We ran DFT-r2SCAN on ZrTaNbIr in F-43m and found that its energy above hull is 104 meV/atom, its cohesive energy is 7.25 eV/atom, its states at Fermi level is 0.78 per eV per atom, its unenhanced Sommerfeld coefficient is 7.36 mJ/(mol K²), its density is 13.26 g/cm³ and its formation energy with spin-orbit coupling is -0.458 eV/atom.
We ran DFT-r2SCAN on Sr4Mg3Al5 in P63/mmc, no. 194 and found that its energy above hull is 14 meV/atom, its cohesive energy is 2.74 eV/atom, its states at Fermi level is 0.42 per eV per atom, its unenhanced Sommerfeld coefficient is 12.0 mJ/(mol K²) and its density is 2.94 g/cm³.
We ran DFT-r2SCAN on Sr2NiAuAs2 in P-6m2, no. 187 and found that its energy above hull is 49 meV/atom, its cohesive energy is 3.83 eV/atom, its states at Fermi level is 0.39 per eV per atom, its unenhanced Sommerfeld coefficient is 5.58 mJ/(mol K²), its density is 6.88 g/cm³ and its formation energy with spin-orbit coupling is -0.930 eV/atom.
When RbCu2TeSe in I4mm is calculated with DFT-r2SCAN, the energy above hull is 0.0 meV/atom, the cohesive energy is 3.25 eV/atom, the states at Fermi level is 0.29 per eV per atom, the unenhanced Sommerfeld coefficient is 3.35 mJ/(mol K²), the density is 5.65 g/cm³ and the formation energy with spin-orbit coupling is -0.585 eV/atom.
When LaPd2Ga3 in P6/mmm is calculated with DFT-r2SCAN, the energy above hull is 20 meV/atom, the cohesive energy is 4.24 eV/atom, the states at Fermi level is 0.38 per eV per atom, the unenhanced Sommerfeld coefficient is 5.34 mJ/(mol K²) and the density is 8.46 g/cm³.
We ran DFT-r2SCAN on HfZrFe2 in Fm-3m and found that its energy above hull is 117 meV/atom, its cohesive energy is 5.42 eV/atom, its states at Fermi level is 0.37 per eV per atom, its unenhanced Sommerfeld coefficient is 3.48 mJ/(mol K²), its density is 10.04 g/cm³ and its formation energy with spin-orbit coupling is -0.082 eV/atom.
We ran DFT-r2SCAN on Pd4SbTe in Cmc21, no. 36 and found that its energy above hull is 99 meV/atom, its cohesive energy is 3.87 eV/atom, its states at Fermi level is 0.35 per eV per atom, its unenhanced Sommerfeld coefficient is 4.98 mJ/(mol K²), its density is 9.48 g/cm³ and its formation energy with spin-orbit coupling is -0.319 eV/atom.
We ran DFT-r2SCAN on VMoRh3 in C2/c, no. 15 and found that its energy above hull is 75 meV/atom, its cohesive energy is 5.59 eV/atom, its states at Fermi level is 0.94 per eV per atom, its unenhanced Sommerfeld coefficient is 11.10 mJ/(mol K²) and its density is 10.83 g/cm³.